Calculated properties

| Compound | Symmetry | Functional | Remark | Result |
|---|---|---|---|---|
| rhombohedral Ca2Mg2Cd2NiO7 | R-3m, rhombohedral | r2SCAN | - | volume of the conventional unit cell (hexagonal axes) 484.7 Å³; number of formula units Z 3 |
| MgLi2SiS4 | I-42m | HSE06 | - | unit-cell volume (16 atoms) 318.6 Å³ |
| Al8N2P4SbAs | Fmm2 | r2SCAN | - | volume of the conventional unit cell (64 atoms) 1181 Å³ |
| rhombohedral MoMn | R-3m, rhombohedral | SevenNet-l3i5 (machine-learned potential) | not the ground state | volume of the unit cell (hexagonal axes) 83.37 Å³; number of atoms in the cell 6; volume per atom 13.89 Å³ |
| Pd3HgO6 | Cmmm | r2SCAN | - | volume of the unit cell 233.6 Å³; number of atoms in the cell 20; volume per atom 11.68 Å³ |
| BaSc2Mg | Fm-3m | LDA+SOC | - | unit cell volume 423.3 Å³; number of formula units Z 4 |
| trigonal Zr2N | P-3m1, trigonal | rev-vdW-DF2 | - | unit cell volume 48.58 Å³; number of formula units Z 1; volume per atom 16.19 Å³ |
| In4TeSe2S | P3m1 | SevenNet-0+D3(BJ) (machine-learned potential) | - | unit cell volume (8 atoms) 240.2 Å³; volume per atom 30.02 Å³ |
| tetragonal Ti2Ni | I4/mmm, tetragonal | r2SCAN | - | cell volume 86.65 Å³; number of formula units Z 2 |
| tetragonal Hf2TiP2O | I4/mmm, tetragonal | SevenNet-0 (machine-learned potential) | - | cell volume V 192.6 Å³; number of formula units Z 2 |
| hexagonal BaRu2 | P6/mmm, hexagonal | PBE | - | volume of the unit cell (Z = 1) 78.09 Å³ |
| B1 lithium chloride | - | r2SCAN | - | cell volume (Z = 4) 133.6 Å³; volume per atom 16.70 Å³ |